[r2SCAN] LaZnIn₂ in Cmcm, orthorhombic: states at the Fermi level per eV per atom of its element (La 5d) = 0.60, states at the Fermi level per eV per atom of its element (La 4f) = 0.089, states at the Fermi level per eV per atom of its element (Zn 3d) = 0.008, states at the Fermi level per eV per atom of its element (In 5s) = 0.054, states at the Fermi level per eV per atom of its element (In 5p) = 0.19
[r²SCAN+rVV10] C2/m As2Te3(001) on P42/mbc PdSe(100): work of separation = 0.72 J/m², shortest distance across = 2.37 Å, interface dipole = -0.85 eV
[r2SCAN] YAm4N5 in I4/m: plasma frequency = 2.27 eV, rms Fermi velocity = 1.93 ×10⁵ m/s, resistivity times mean free path = 19.6 ×10⁻¹⁶ Ω m², lowest plasma frequency = 1.79 eV, highest plasma frequency = 3.00 eV, resistivity times mean free path along best axis = 11.9 ×10⁻¹⁶ Ω m²
[Boltzmann equation in r²SCAN, with Sc's mass set to 88.9] Sc₂Si₂O₇ (scandium pyrosilicate) in P2₁/m, monoclinic, temperature: 300, grain: 20, mass of: Sc, mass: 88.9: mean lattice thermal conductivity at 300 K by the Boltzmann equation in r2SCAN, with one element's mass changed = 3.95 W/(m K), lattice thermal conductivity in its best direction at 300 K by the Boltzmann equation in r2SCAN, with one element's mass changed = 4.41 W/(m K), lattice thermal conductivity in its worst direction at 300 K by the Boltzmann equation in r2SCAN, with one element's mass changed = 3.35 W/(m K), ratio of the best direction's lattice thermal conductivity to the worst's at 300 K by the Boltzmann equation in r2SCAN, with one element's mass changed = 1.32, mean lattice thermal conductivity with one isotope of each element at 300 K by the Boltzmann equation in r2SCAN, with one element's mass changed = 3.95 W/(m K), mean width of the phonons, as a share of their frequency, at 300 K by the Boltzmann equation in r2SCAN, with one element's mass changed = 3.41 %
[HSE06] ScInTe₃ in Cmc2₁, orthorhombic, In-site vacancy (V_In) (remark: further charges may be stable): transition level above valence band (+1/-1) = 0.31 eV, transition level below conduction band (+1/-1) = 0.85 eV, transition level above valence band (-1/-3) = 0.79 eV, transition level below conduction band (-1/-3) = 0.37 eV
[r2SCAN] Mg₁₄SnBi in Amm2, orthorhombic, 119Sn Mössbauer resonance: isomer shift against CaSnO3 or SnO2 (Sn) = 2.46 mm/s, quadrupole splitting (Sn) = -0.98 mm/s, field gradient Vzz (Sn) = 11.7 ×10²¹ V/m², field gradient's asymmetry (Sn) = 0.20
[r2SCAN] Sc₂Pt₆B in R-3m, rhombohedral: states at the Fermi level = 0.33 per eV per atom
[r²SCAN+rVV10] Rb₂SrPbSb₂ in Ibam, orthorhombic: electrons per atom (filled shells, Rb 4p) = 6.0, band centre from the valence band top (filled shells, Rb 4p) = -12.71 eV, electrons per atom (filled shells, Pb 6s) = 1.9, band centre from the valence band top (filled shells, Pb 6s) = -8.27 eV, electrons per atom (filled shells, Pb 6p) = 2.2, electrons per atom (filled shells, Sb 5s) = 1.8
[HSE12s+SOC] Ti₃SnO₈ in P-43m, cubic, cell parameters taken from Zr₃SnO₈: theoretical smallest direct gap = 3.825 eV
[r2SCAN] Co4ZnGe6 in I-42m: elastic constant (C11) = 259 GPa, elastic constant (C12) = 87.1 GPa, elastic constant (C13) = 85.0 GPa, elastic constant (C33) = 272 GPa, elastic constant (C44) = 82.6 GPa, elastic constant (C66) = 45.0 GPa
[r2SCAN] Sc3MoN4 in C2: density = 5.44 g/cm³, energy above competing phases = 13 meV/atom, cohesive energy = 6.37 eV/atom
[the bands' velocities (r²SCAN, with PBEsol's spin-orbit correction)] Y₂Th in R-3m, rhombohedral: plasma energy in r2SCAN, with any correction for spin-orbit coupling = 3.82 eV
[r²SCAN+U] Cs₂Cr(NO₃)₅ in P3₂21, trigonal: electrons per atom (filled shells, O 2p) = 4.5, band centre from the valence band top (filled shells, O 2p) = -3.17 eV
[PBEsol+DMFT at 600 K, paramagnetic] YCu3Cr4O12 in Im-3, double counting: following, bands: pbesol, kelvin: 600: paramagnet's gap by DMFT = 0.0 eV, paramagnet's largest lasting local moment along one axis by DMFT = 2.42 μB, largest instantaneous local moment along one axis by DMFT = 2.72 μB
[MACE-MPA-0 (machine-learned potential)] CsAsS₂ in R-3m, rhombohedral: shear modulus (Hill average) = 22.05 GPa, Young's modulus (Hill average) = 56.20 GPa, elastic constant C11 = 73.21 GPa, elastic constant C12 = 21.46 GPa, elastic constant C13 = 26.78 GPa, elastic constant C33 = 78.18 GPa
[HSE06] C7H5NSSe in P21/c: theoretical band gap = 3.24 eV